Calculated properties

Task: estimate the r2SCAN result for tetragonal HfIn2Ga (I-4m2) (at the lattice parameters of HfIn2Al).
Answer: electronic density of states near the Fermi level (within about 0.2 eV) 0.307 states/eV per atom and mean Fermi velocity ⟨vF⟩ 7.412 10⁵ m/s

Task: estimate the r2SCAN result for Fe2MnNi (Fm-3m).
Answer: electronic density of states near the Fermi level (within about 0.2 eV) 0.827 states/eV per atom, mean Fermi velocity ⟨vF⟩ 3.006 10⁵ m/s, spin polarization near EF -58.85 % and maximum site-projected spin moment 3.228 μ_B

Q: What does SOGGA give for a (100)-oriented tetragonal NpAsS surface (P4/nmm) (film 9.5 angstroms in thickness)?
A: The electronic density of states near the Fermi level (within about 0.2 eV) is 1.857 states/eV per atom, the spin polarization near EF is 94.42 % and the maximum site-projected spin moment is 3.713 μ_B.

Q: What does BLYP give for monoclinic RuGe2 (C2/m)?
A: The electronic density of states near the Fermi level (within about 0.2 eV) is 0.344 states/eV per atom.

Q: What does r2SCAN give for Sn2TeSe (P-6m2)?
A: The electronic density of states near the Fermi level (within about 0.2 eV) is 0.147 states/eV per atom and the mean Fermi velocity ⟨vF⟩ is 5.770 10⁵ m/s.

Q: What does PBEsol give for YCuSn (P63mc) (on the lattice of ZrCuSn)?
A: The electronic density of states near the Fermi level (within about 0.2 eV) is 0.281 states/eV per atom.

Q: What does PBEsol give for CuZrSe2 (P-3m1) (on the lattice of LiZrSe2)?
A: The electronic density of states near the Fermi level (within about 0.2 eV) is 0.463 states/eV per atom, the mean Fermi velocity ⟨vF⟩ is 4.583 10⁵ m/s, the Drude ħω_p (rms average over x, y and z) is 4.000 eV, the intraband plasma frequency ωp (E ∥ ab) is 4.654 eV, the unscreened plasma frequency along c is 2.167 eV and the ρ0λ averaged over transport directions is 16.54 10⁻¹⁶ Ω m².

Q: What does PBEsol give for LaRuC2 (Amm2) (on the lattice of LaCoC2)?
A: The electronic density of states near the Fermi level (within about 0.2 eV) is 0.431 states/eV per atom, the mean Fermi velocity ⟨vF⟩ is 3.997 10⁵ m/s, the Drude ħω_p (rms average over x, y and z) is 4.059 eV and the ρ0λ averaged over transport directions is 14.07 10⁻¹⁶ Ω m².